Simulation summary

CeRh2Ge2 [I4/mmm], (101)-oriented surface, Ge termination above Rh
functional: r2SCAN meta-GGA
change in distance of the outermost Ge atoms from the slab midplane on relaxation: 0.06 Å

CoNi2Pd2Cu3 [P4mm]
functional: DFT (PBEsol)
atomic volume: 11.9 Å3/atom

BaVMoO6 [C2]
functional: r2SCAN+U
Curie point temperature: 22 K
mean-field transition temperature TMF: 35 K
ΘCW: 35 K
magnon bandwidth: 27 meV
spin-wave stiffness constant D: 49 meV Å²
exchange stiffness A: 0.15 pJ/m

Sr3MgSi8 [R32], (11-23)-oriented surface
functional: r2SCAN meta-GGA
surface energy σ: 0.77 J/m2

Ba3IrAu [P21/m]
functional: r2SCAN meta-GGA
average Bader volume per Ba atom: 34.4 Å³
average Bader volume per Ir atom: 33.0 Å³
average Bader volume per Au atom: 48.3 Å³

V5Mn4Ru [P4/mmm]
functional: r2SCAN meta-GGA
magnetic moment: 0.04 μB/atom

ordered AlP0.25Sb0.75 [I-42m], at the lattice parameters of Al4AsSb3
functional: r2SCAN meta-GGA
average nearest-neighbor distance: 2.530 Å
⟨d⟩ from the P site to its 4 NNs: 2.436 Å

BaAu2P4 [Fddd], point defect Si_P
functional: r2SCAN with HSE06 band edges
zero-phonon line for electron capture in charge state 0: 0.41 eV
relaxation energy for electron capture in charge state 0: 0.25 eV
avg. phonon energy (e⁻ capture at q = 0): 26 meV
lower bound on the HR factor for electron capture at charge 0: 9.5
classical barrier for nonradiative electron capture in the 0 charge state: 0.03 eV

Al3BAs2P2 [Fmm2]
functional: RPA@r2SCAN
B2AsP–Al2AsP mixing energy (P-4m2 endmembers as reference): 111.9 meV atom⁻¹

Ho2CuGe4O12 [P-1], evaluated at temperature T = 600 K
functional: r2SCAN meta-GGA
third-order force as a percentage of the second-order force for classical thermal displacements: 21
percentage share of four-phonon interactions in the scattering of heat-conducting phonons: 23
coherence contribution to lattice thermal conductivity in percent: 26

Ca3Cu3(AsO4)4 [C2]
functional: r2SCAN meta-GGA
Js: 0.033 T

ZrNi2Si [P63/mmc]
functional: PBEsol+DMFT
maximum dynamically screened moment of a d shell in the paramagnetic state: 0.076 μB
max. d-shell μ_inst: 1.016 μB
quasi-particle mass in units of the bare band mass: 1.185

Cs3Ho2Br9 [R-3c], evaluated at temperature T = 300 K
functional: r2SCAN+rVV10
phonon frequency at 50% of cumulative κ_lat (grain size 100 nm): 24 cm-1
phonon frequency at 90% of cumulative κ_lat (grain size 100 nm): 145 cm-1

InTi4N3 [P63/mmc]
functional: r2SCAN meta-GGA
Tc assuming an effective Coulomb repulsion μ* of 0.10: 0.00 K
Tc assuming an effective Coulomb repulsion μ* of 0.16: 0.00 K

Y3ScO6 [R-3]
functional: r2SCAN meta-GGA
pressure derivative of the highest mode frequency: 5.2 cm-1/GPa
γi of the highest-frequency mode: 1.26
minimum mode Grüneisen parameter for frequencies at or above 50 cm-1: -0.5
bulk modulus of elasticity: 156 GPa

Li2BaSiSe4 [I-42m], evaluated at temperature T = 600 K
functional: r2SCAN+rVV10
lattice thermal conductivity (κl) along [100]: 1.5 W/(m K)
lattice thermal conductivity along [010]: 1.5 W/(m K)
lattice thermal conductivity along the c axis: 1.3 W/(m K)

ScAl5N6 [P-4m2], point defect Va_N[0] (site 2 of 3), cell size N_atoms = 48
functional: r2SCAN meta-GGA
mean outward displacement of first-shell atoms from the defect site: 0.048 Å
displacement d_max of the most displaced host atom: 0.073 Å

RbLiZnPo2 [I-4m2]
functional: HSE06 hybrid DFT
calculated band gap Eg: 1.42 eV

BaCuScSe3 [Cmcm]
functional: r2SCAN meta-GGA
electron effective mass m*: 0.71 m_0

Li2BaTiO4 [I-42m]
functional: DFT (PBEsol)
lowest zone-center optical phonon frequency (negative if imaginary): 143.8 cm-1
relative permittivity εr (electronic contribution, averaged over directions): 3.789
mean long-wavelength refractive index: 1.946
birefringence (ne − no): 0.036

P-3m1 PtSe2(0001) on Fm-3m SnTe(100)
functional: r2SCAN+rVV10
shortest interatomic distance across the interface: 3.27 Å
interface dipole potential step ΔV: 0.63 eV

Ba2BePaS5 [P21]
functional: r2SCAN+rVV10
number of 5p electrons per barium atom in filled states: 6.0
centroid of the occupied Ba 5p PDOS (E_VBM = 0): -13.50 eV
number of 6d electrons per protactinium atom in filled states: 2.4
number of 5f electrons per protactinium atom in filled states: 1.8
centroid of the occupied Pa 5f PDOS (E_VBM = 0): -1.29 eV
number of 3p electrons per sulfur atom in filled states: 4.9

Ca2NiRh2 [Immm]
functional: r2SCAN meta-GGA
ρλ along the worst axis: 110 ×10⁻¹⁶ Ω m²

Tl2Ac2US6 [C2/m]
functional: r2SCAN+rVV10 shifted to the HSE06 gap
static refractive index n(0): 2.24
electronic dielectric constant: 5.01
refractive index at a wavelength of 589 nm: 2.33
birefringence Δn at long wavelengths: 0.075
birefringence Δn at 589 nm: 0.090
direct absorption onset at α = 1 μm⁻¹: 2.76 eV